Simulation summary

1. mercury ruthenium fluoride (HgRuF5) (C2/c, #15): r²SCAN+rVV10 density of states effective mass for electrons 1.8 m0, CB effective density of states at 300 K 5.9e+19 per cm³, CB1–CB2 separation within the CBM spin channel 0.25 eV, hole eff. mass 5.4 m0, effective hole mass for density of states calculations 11 m0, N_v at 300 K 9.3e+20 per cm³
2. sodium chromium hafnium sulfide (Na2Cr2HfS6) (C2/m, #12): r²SCAN density of states effective mass for electrons 6.0 m0, CB effective density of states at 300 K 3.7e+20 per cm³, CB1–CB2 separation within the CBM spin channel 0.00 eV, hole eff. mass 1.4 m0, effective hole mass for density of states calculations 5.3 m0, N_v at 300 K 3.1e+20 per cm³
3. half-Heusler ScPdBi (F-43m, #216): r²SCAN density of states effective mass for electrons 2.7 m0, CB effective density of states at 300 K 1.1e+20 per cm³, spacing of the two lowest CBs 0.94 eV, hole eff. mass 0.32 m0, effective hole mass for density of states calculations 0.99 m0, N_v at 300 K 2.5e+19 per cm³
4. strontium cerium tantalum nitride (Sr2CeTa2N6) (I4/mmm, #139): r²SCAN density of states effective mass for electrons 8.1 m0, CB effective density of states at 300 K 5.8e+20 per cm³, spacing of the two lowest CBs 0.18 eV, hole eff. mass 1.1 m0, effective hole mass for density of states calculations 3.8 m0, N_v at 300 K 1.8e+20 per cm³
5. CuSeO4 (C2221, #20): r²SCAN density of states effective mass for electrons 8.2 m0, CB effective density of states at 300 K 5.9e+20 per cm³, CB1–CB2 separation within the CBM spin channel 0.00 eV, energy of the opposite-spin conduction band minimum above the CBM 1.83 eV, hole eff. mass 4.2 m0, effective hole mass for density of states calculations 3.2 m0
6. Sb2SeSI2 (Pm, #6): r²SCAN+rVV10 density of states effective mass for electrons 0.74 m0, CB effective density of states at 300 K 1.6e+19 per cm³, spacing of the two lowest CBs 0.41 eV, hole eff. mass 0.76 m0, effective hole mass for density of states calculations 1.1 m0, N_v at 300 K 2.8e+19 per cm³
7. ZnTlSb (Pnma): r²SCAN+rVV10 density of states effective mass for electrons 0.66 m0, CB effective density of states at 300 K 1.3e+19 per cm³, spacing of the two lowest CBs 0.00 eV, hole eff. mass 0.29 m0, effective hole mass for density of states calculations 1.0 m0, N_v at 300 K 2.6e+19 per cm³
8. titanium iron ruthenium germanide (TiFeRuGe) (F-43m, #216): r²SCAN density of states effective mass for electrons 8.2 m0, CB effective density of states at 300 K 5.9e+20 per cm³, spacing of the two lowest CBs 0.00 eV, hole eff. mass 0.31 m0, effective hole mass for density of states calculations 0.66 m0, N_v at 300 K 1.3e+19 per cm³
9. TlNiPaS3 (Cmcm): r²SCAN density of states effective mass for electrons 13 m0, CB effective density of states at 300 K 1.2e+21 per cm³, spacing of the two lowest CBs 0.00 eV, hole eff. mass 3.6 m0, effective hole mass for density of states calculations 7.2 m0, N_v at 300 K 4.9e+20 per cm³
10. thallium scandium tin chloride (TlScSnCl6) (P312, #149): r²SCAN+rVV10 density of states effective mass for electrons 13 m0, CB effective density of states at 300 K 1.1e+21 per cm³, spacing of the two lowest CBs 0.00 eV, hole eff. mass 6.2 m0, effective hole mass for density of states calculations 5.4 m0, N_v at 300 K 3.2e+20 per cm³
11. yttrium silver telluride (YAg5Te4) (Immm, #71): r²SCAN+rVV10 density of states effective mass for electrons 0.087 m0, CB effective density of states at 300 K 6.5e+17 per cm³, spacing of the two lowest CBs 0.56 eV, hole eff. mass 0.18 m0, effective hole mass for density of states calculations 0.39 m0, N_v at 300 K 6e+18 per cm³
12. indium plutonium chloride (InPuCl5) (C2/c, #15): r²SCAN+rVV10 density of states effective mass for electrons 8.5 m0, CB effective density of states at 300 K 6.2e+20 per cm³, CB1–CB2 separation within the CBM spin channel 0.00 eV, energy of the opposite-spin conduction band minimum above the CBM 1.18 eV, hole eff. mass 4.6 m0, effective hole mass for density of states calculations 3.9 m0